Computed values

Compound, Symmetry, observed, Functional, Remark, Result
AgHgGaBr4, I-4, -, r2SCAN+rVV10, -, E_above_hull 38 meV atom⁻¹; E_coh 2.49 eV/atom; volumetric mass density 5.69 g/cm3; formation enthalpy with spin-orbit coupling -0.635 eV/atom
MgPuF6, Fm-3m, -, r2SCAN, -, E_above_hull 58 meV atom⁻¹; E_coh 5.09 eV/atom; volumetric mass density 4.47 g/cm3; formation enthalpy with spin-orbit coupling -3.835 eV/atom
LiSb2F7, Pnma, -, r2SCAN+rVV10, -, E_above_hull 0.0 meV atom⁻¹; E_coh 4.00 eV/atom; volumetric mass density 4.50 g/cm3; formation enthalpy with spin-orbit coupling -2.650 eV/atom
indium(III) sulfide, P21/m, "In2S3 (I41/amd): cohesive energy = 3.45 eV per atom (heats of formation); In2S3 (β, I41/amd): density = 4.61 g/cm³", r2SCAN, -, E_above_hull 35 meV atom⁻¹; E_coh 3.46 eV/atom; volumetric mass density 4.26 g/cm3
Ba4PdN, C2/m, -, r2SCAN+rVV10, -, E_above_hull 58 meV atom⁻¹; E_coh 3.49 eV/atom; volumetric mass density 4.65 g/cm3
CuHgPu2O8, P2/m, -, r2SCAN+U, -, E_above_hull 148 meV atom⁻¹; volumetric mass density 8.99 g/cm3
K3PoF, Pm-3m, -, r2SCAN+rVV10, -, E_above_hull 0.0 meV atom⁻¹; E_coh 3.11 eV/atom; volumetric mass density 3.89 g/cm3; formation enthalpy with spin-orbit coupling -1.841 eV/atom
PbBi4Te7, P-3m1, "density = 7.89 g/cm³ (kochkarite, calculated from X-ray cell), formation enthalpy = -223 kJ/mol", r2SCAN+rVV10, -, E_above_hull 1 meV atom⁻¹; E_coh 2.87 eV/atom; volumetric mass density 7.69 g/cm3; formation enthalpy with spin-orbit coupling -0.225 eV/atom
C10H14Cl2MnN2O2, P-1, -, r2SCAN+rVV10, -, E_above_hull 165 meV atom⁻¹; E_coh 4.62 eV/atom; volumetric mass density 1.72 g/cm3
Ag2Bi2NpS6, C2/m, -, r2SCAN+rVV10, -, E_above_hull 22 meV atom⁻¹; E_coh 3.89 eV/atom; volumetric mass density 6.84 g/cm3; formation enthalpy with spin-orbit coupling -0.659 eV/atom
Cs2Sb4O11, C2/m, -, r2SCAN, -, E_above_hull 0.0 meV atom⁻¹; E_coh 4.21 eV/atom; volumetric mass density 5.59 g/cm3; formation enthalpy with spin-orbit coupling -1.680 eV/atom
As5Te7At, Cm, -, r2SCAN+rVV10, -, E_above_hull 13 meV atom⁻¹; volumetric mass density 6.22 g/cm3; formation enthalpy with spin-orbit coupling -0.001 eV/atom
Ba6Rh2Au, P-31m, -, r2SCAN, -, E_above_hull 13 meV atom⁻¹; E_coh 3.29 eV/atom; volumetric mass density 5.20 g/cm3; formation enthalpy with spin-orbit coupling -0.332 eV/atom
HgBHS, R3m, -, r2SCAN+rVV10, -, E_above_hull 74 meV atom⁻¹; E_coh 3.35 eV/atom; volumetric mass density 6.41 g/cm3; formation enthalpy with spin-orbit coupling -0.232 eV/atom
K2AgSnF8, P-1, -, r2SCAN, -, E_above_hull 62 meV atom⁻¹; E_coh 3.75 eV/atom; volumetric mass density 3.62 g/cm3; formation enthalpy with spin-orbit coupling -2.510 eV/atom
Ca3Fe2Si3O12, Ia-3d, "density = 3.9 g/cm³ (andradite, specific gravity)", r2SCAN+U, -, E_above_hull 0.0 meV atom⁻¹; volumetric mass density 3.84 g/cm3
KNa2P3O9, P-1, -, r2SCAN, -, E_above_hull 1 meV atom⁻¹; E_coh 5.00 eV/atom; volumetric mass density 2.69 g/cm3
KTl2SbI6, R3, -, r2SCAN+rVV10, -, E_above_hull 61 meV atom⁻¹; E_coh 2.44 eV/atom; volumetric mass density 4.94 g/cm3; formation enthalpy with spin-orbit coupling -0.681 eV/atom
TlBa2SbO6, Fm-3m, -, r2SCAN, -, E_above_hull 5 meV atom⁻¹; E_coh 4.68 eV/atom; volumetric mass density 7.75 g/cm3; formation enthalpy with spin-orbit coupling -2.093 eV/atom
SrLaAgTe3, Pnma, -, r2SCAN+rVV10, -, E_above_hull 14 meV atom⁻¹; E_coh 4.30 eV/atom; volumetric mass density 6.06 g/cm3; formation enthalpy with spin-orbit coupling -1.480 eV/atom
KMgHgCl5, C2/c, -, r2SCAN+rVV10, -, E_above_hull 49 meV atom⁻¹; E_coh 2.96 eV/atom; volumetric mass density 3.45 g/cm3; formation enthalpy with spin-orbit coupling -1.699 eV/atom
RbC6HO4Cl2·2H2O, P21/c, -, r2SCAN+rVV10, -, E_above_hull 229 meV atom⁻¹; E_coh 4.74 eV/atom; volumetric mass density 2.33 g/cm3
CsTb5S8, C2/m, -, r2SCAN+rVV10, 4f levels left out, E_above_hull 30 meV atom⁻¹; volumetric mass density 5.17 g/cm3
Ba4NpHf3O12, Im-3m, -, r2SCAN, -, E_above_hull 32 meV atom⁻¹; E_coh 6.85 eV/atom; volumetric mass density 8.23 g/cm3; formation enthalpy with spin-orbit coupling -3.570 eV/atom